DFT results

NaLiAgSn (space group F-43m) | isotropic Eliashberg theory in PBEsol | T<sub>c</sub> (isotropic Migdal–Eliashberg): 0.0 K
Sc3BN (space group I4mm) | isotropic Eliashberg theory in PBEsol | T<sub>c</sub> (isotropic Migdal–Eliashberg): 5.9 K
LiCoTe<sub>2</sub> (space group #164) | isotropic Eliashberg theory in PBEsol | T<sub>c</sub> (isotropic Migdal–Eliashberg): 0.0 K
LaRh<sub>3</sub>Be<sub>2</sub> (space group #191) | isotropic Eliashberg theory in PBEsol | T<sub>c</sub> (isotropic Migdal–Eliashberg): 0.1 K
NaPdH3 (space group Pm-3m) | isotropic Eliashberg theory in r2SCAN | T<sub>c</sub> (isotropic Migdal–Eliashberg): 0.2 K
ScZrTc4 (space group F-43m) | isotropic Eliashberg theory in r2SCAN | T<sub>c</sub> (isotropic Migdal–Eliashberg): 19.9 K
CaGa<sub>2</sub>Al<sub>2</sub> (space group #139) | isotropic Eliashberg theory in PBEsol | T<sub>c</sub> (isotropic Migdal–Eliashberg): 0.6 K
HfTaTc (space group #107) | isotropic Eliashberg theory in PBEsol | T<sub>c</sub> (isotropic Migdal–Eliashberg): 0.0 K
Li2RhGa (space group F-43m) | isotropic Eliashberg theory in PBEsol | T<sub>c</sub> (isotropic Migdal–Eliashberg): 0.0 K
ScRhH<sub>2</sub> (space group #123) | isotropic Eliashberg theory in PBEsol | T<sub>c</sub> (isotropic Migdal–Eliashberg): 1.6 K
SrAgH<sub>3</sub> (space group #221) | isotropic Eliashberg theory in PBEsol | T<sub>c</sub> (isotropic Migdal–Eliashberg): 0.0 K
YIr2Al (space group R-3m) | isotropic Eliashberg theory in PBEsol | T<sub>c</sub> (isotropic Migdal–Eliashberg): 0.9 K
NiSi (space group #59) | isotropic Eliashberg theory in PBEsol | T<sub>c</sub> (isotropic Migdal–Eliashberg): 0.0 K